Calculated properties

With DFT (r2SCAN), we obtain for RhScLa (space group P4/nmm, no. 129) a colour CIELAB (L*) of 76, a colour CIELAB (a*) of -6, a colour CIELAB (b*) of 3 and a colour CIELAB (C*) of 7.
With DFT (r2SCAN), we obtain for Nb2CuAl3 (space group R-3m) a volume of 15.1 Å³ per atom.
Calculations on the V_Ga defect in GaCd2AgSe4 (space group I-42m, no. 121) with r2SCAN+rVV10 with HSE06 band edges (remark: further charges may be stable) yield a unpaired electrons (charge +2) of 1, a unpaired electrons (charge 0) of 1, a unpaired electrons (charge -2) of 1 and a unpaired electrons (charge -3) of 0.00.
With revTPSS, we obtain for the Fe_Cr defect (site 2 of 4) in GaCr8Ta3 (space group P3m1, no. 156) (substitution level 1/24) (remark: doubtful: it includes the strain energy of another functional's geometry) a substitution energy of -0.33 eV.
Calculations on hcp Tl (0001) on monoclinic ZrO2 (110), lattice match 2 with r2SCAN+rVV10 with HSE06 band edges (remark: this method failed a lab check: a barrier's change between two metals on one substrate) yield an electron barrier of 1.50 eV and a hole barrier of 3.70 eV.
With DFT (PBEsol), we obtain for SnSi4C5 (space group I-4) (remark: without LO-TO splitting) a highest zone-center phonon of 816 cm⁻¹.
Calculations on Ti2GaCuS6 (space group R3, no. 146) with MACE-MPA-0 (machine-learned potential) (remark: without LO-TO splitting) yield a highest zone-center phonon of 341 cm⁻¹.
Calculations on Pd3Mg7 (space group Im-3m) with AM05 (remark: doubtful: it includes the strain energy of another functional's geometry) yield a formation energy of -0.34 eV per atom.
Calculations on neptunium-237 Mössbauer spectra of Al2Pd5Np (space group I4/mmm, no. 139) with DFT (r2SCAN) yield an isomer shift against NpAl2 (Np) of -5 mm/s.
Calculations on KNaPuCl6 (space group P-31c) with r2SCAN+rVV10 yield an electron density of states mass of 17 m_e, an effective density of conduction states at 300 K of 1.8e+21 per cm³, a distance to the next conduction band of its spin of 0.00 eV, a distance to the conduction bottom of the other spin of 1.02 eV, a hole mass of 9.9 m_e and a hole density of states mass of 4.5 m_e.
With DFT (r2SCAN), we obtain for Al4Ga2N3As3 (space group Cm, no. 8) a density of states within about 0.4 eV of the Fermi level of 0.071 states/eV per atom.
With DFT (r2SCAN), we obtain for InRh2Ca (space group Fm-3m, no. 225) a formation energy of -0.48 eV per atom.